Calculations on SnCu2Te2S (Cc) with SevenNet-0 (machine-learned potential) yield a cell volume (24 atoms) of 629.2 Å³ and a volume per atom of 26.22 Å³.